Computed values

Ta3Re2C3 (I4/mmm) by DFT (PBE) -> theoretical E_g 0.00 eV
AgFe3 (#221) by AM05 -> theoretical E_g 0.00 eV
NbAgRb2Se4 (#70) by r2SCAN+rVV10 -> theoretical E_g 2.05 eV
GaSe, sheet by DFT (PBEsol) -> theoretical E_g 2.10 eV